* Co$_9$Si$_4$B$_2$ (I-42m): DFT (r2SCAN) maximum magnetic moment on an individual atom 0.85 μ_B, μ$_{0M}$ 0.50 T, magnitude of the spin polarization at the Fermi level 17 %, energy by which FM order is favored over the best competing order 44 meV per magnetic atom
* lead cobalt tungstate (Pb₂CoWO₆) (C2/m): r2SCAN+U maximum magnetic moment on an individual atom 2.64 μ_B, μ$_{0M}$ 0.00 T, energy by which FM order is favored over the best competing order -7 meV per magnetic atom
* NiSn(BO$_3$)$_2$ (R-3): r2SCAN+U (remark: the magnetic order is undecided) maximum magnetic moment on an individual atom 1.74 μ_B, μ$_{0M}$ 0.25 T, energy by which FM order is favored over the best competing order 0.0 meV per magnetic atom
* Sc$_2$Zr$_2$Co$_2$In$_5$ (P2/m): DFT (r2SCAN) maximum magnetic moment on an individual atom 1.07 μ_B, μ$_{0M}$ 0.00 T, magnitude of the spin polarization at the Fermi level 0.00 %, energy by which FM order is favored over the best competing order -23 meV per magnetic atom